[HSE06] hexagonal ScZr2Al6 [P6/mmm, #191], lattice parameters set to ScZr2Ga6 values: N(E) within ~0.2 eV of EF = 0.323 states/eV per atom
[r2SCAN] tetragonal LaRh2Ga2(112) slab [P4/nmm, #129], RhGa termination above La2Rh2Ga2: outward displacement of the outermost Rh atoms relative to the slab centre = -0.44 Å, outward displacement of the outermost Ga atoms relative to the slab centre = -0.08 Å
[r2SCAN] B19′ ZrCu martensite: plasma energy ħω_p = 2.98 eV, vF,rms = 2.64 ×10⁵ m/s, ρλ = 15.6 ×10⁻¹⁶ Ω m², minimum unscreened plasma frequency = 2.63 eV, Drude plasma energy (maximum over directions) = 3.39 eV, ρλ product along the best axis = 12.1 ×10⁻¹⁶ Ω m²
[a hydrogen-like model (on r2SCAN+rVV10's band mass)] rhombohedral Al4C3, B at the C position (remark: a hydrogen-like estimate): trap depth of the deepest defect level, relative to the nearest band edge = 0.09 eV, dopant acceptor level above the VBM = 0.09 eV